{"compound": "tetragonal Be₄CrO₅", "space_group": "P4₂/mmc", "method": "PBE+U", "unit cell volume (20 atoms) [Å³]": 158.2}
{"compound": "monoclinic AgAuTe₂", "space_group": "C2/m", "method": "vdW-DF3-opt1", "unit cell volume [Å³]": 206.3, "number of formula units Z": 2, "volume per atom [Å³]": 25.78}
{"compound": "trigonal HfTa₂N₃", "space_group": "P-3m1", "method": "GGA-PBE", "unit cell volume [Å³]": 66.30, "number of formula units Z": 1, "volume per atom [Å³]": 11.05}
{"compound": "orthorhombic V₃C₂", "space_group": "Cmcm", "method": "GGA-PBEsol", "unit cell volume [Å³]": 190.3, "number of atoms in the cell": 20}
{"compound": "monoclinic Lu₅YNiCu₃", "space_group": "Cm", "method": "r²SCAN", "unit cell volume [Å³]": 435.4, "number of formula units Z": 2}
{"compound": "trigonal HgBe₃S₂Te₂", "space_group": "P3m1", "method": "PET-OMat-S (machine-learned potential)", "unit cell volume [Å³]": 344.1, "number of atoms in the cell": 16}
{"compound": "zircon-type HfSiO₄", "method": "SevenNet-l3i5 (machine-learned potential)", "unit cell volume [Å³]": 263.6, "number of formula units Z": 4}
{"compound": "tetragonal SrRhCuSb₂", "space_group": "P4/nmm", "method": "r²SCAN", "unit cell volume [Å³]": 223.2, "number of atoms in the cell": 10, "volume per atom [Å³]": 22.32}
{"compound": "tetragonal VNi₃Se₄", "space_group": "P-42m", "method": "r²SCAN", "unit cell volume [Å³]": 153.3, "number of formula units Z": 1}
{"compound": "orthorhombic InGaTe₂", "space_group": "I222", "method": "GGA-PBE", "unit cell volume [Å³]": 494.7, "number of formula units Z": 4}
{"compound": "orthorhombic Y₆Ru₅Ag", "space_group": "Immm", "method": "r²SCAN", "unit cell volume [Å³]": 482.8, "number of atoms in the cell": 24}
{"compound": "NaLi2Ba3SbBi2", "space_group": "Amm2", "method": "GGA-PBEsol", "unit cell volume (18 atoms) [Å³]": 598.6}